DFT results

Calculations on orthorhombic Ta$_2$Co$_2$AlAs in Fdd2, no. 43 with GGA-PBEsol yield a unit-cell volume (48 atoms) of 728.9 Å³.
Calculations on monoclinic Ag$_2$PbZnTe$_3$S in Cm, no. 8 with r²SCAN+rVV10 yield a unit-cell volume (16 atoms) of 477.4 Å³.